Simulation summary

vdW-DF2 gives ScMnGe (scandium manganese germanide) (P4/nmm, #129) a calculated energy gap of 0.00 eV.

HSE06 hybrid DFT gives Tl3BSe3 (P2_1/m, #11) a calculated energy gap of 1.50 eV.

DFT (PBEsol) predicts that the (1 1 0) surface of SrAg3Ga2 intermetallic (C2/m, #12) (8.2 Å thick) has a calculated energy gap of 0.00 eV.

HISS gives C14H8Se2 (Pbca) (at 2 GPa) a calculated energy gap of 3.29 eV.